First-principles data

We ran r²SCAN on Sr2AlSn2 (Ibam, No. 72) and found that its Al 3p electron count per atom (filled states) is 2.2, its EF-referenced center of mass of the occupied Al 3p partial DOS is -3.54 eV, its Sn 5s electron count per atom (filled states) is 1.5, its EF-referenced center of mass of the occupied Sn 5s partial DOS is -6.82 eV, its Sn 5p electron count per atom (filled states) is 3.6 and its EF-referenced center of mass of the occupied Sn 5p partial DOS is -1.53 eV. When Mn6GaAl (P4/mmm) is calculated with r²SCAN, the Al 3p electron count per atom (filled states) is 2.8 and the EF-referenced center of mass of the occupied Al 3p partial DOS is -3.24 eV. We ran r²SCAN on Pd5Pt4 (I4/mmm) and found that its Pd 4d electron count per atom (filled states) is 9.2, its EF-referenced center of mass of the occupied Pd 4d partial DOS is -2.65 eV, its Pt 5d electron count per atom (filled states) is 8.9 and its EF-referenced center of mass of the occupied Pt 5d partial DOS is -3.19 eV. We ran r2SCAN+rVV10 on Fr2PS5 (P-1, No. 2) and found that its P 3p electron count per atom (filled states) is 2.8, its S 3p electron count per atom (filled states) is 4.6 and its VBM-referenced center of mass of the occupied S 3p partial DOS is -2.36 eV. When BaSrCa3 (Cmcm) is calculated with r²SCAN, the Ba 5p electron count per atom (filled states) is 6.0 and the EF-referenced center of mass of the occupied Ba 5p partial DOS is -14.42 eV. We ran r2SCAN+rVV10 on Na2PuCdSb2 (Pmc21, No. 26) and found that its Pu 6d electron count per atom (filled states) is 2.2, its Pu 5f electron count per atom (filled states) is 5.7, its EF-referenced center of mass of the occupied Pu 5f partial DOS is -0.66 eV, its Cd 4d electron count per atom (filled states) is 10, its EF-referenced center of mass of the occupied Cd 4d partial DOS is -9.83 eV and its Sb 5s electron count per atom (filled states) is 1.6. When Ca2RhGa12 (P4/mmm, No. 123) is calculated with r²SCAN, the Rh 4d electron count per atom (filled states) is 8.4, the EF-referenced center of mass of the occupied Rh 4d partial DOS is -2.71 eV, the Ga 4s electron count per atom (filled states) is 1.1, the EF-referenced center of mass of the occupied Ga 4s partial DOS is -6.70 eV, the Ga 4p electron count per atom (filled states) is 2.2 and the EF-referenced center of mass of the occupied Ga 4p partial DOS is -3.56 eV. We ran r²SCAN on In3Al5O12 (Ia-3d, No. 230) and found that its In 5s electron count per atom (filled states) is 0.5, its VBM-referenced center of mass of the occupied In 5s partial DOS is -4.74 eV, its In 5p electron count per atom (filled states) is 0.7, its VBM-referenced center of mass of the occupied In 5p partial DOS is -3.01 eV, its Al 3p electron count per atom (filled states) is 0.7 and its VBM-referenced center of mass of the occupied Al 3p partial DOS is -3.38 eV.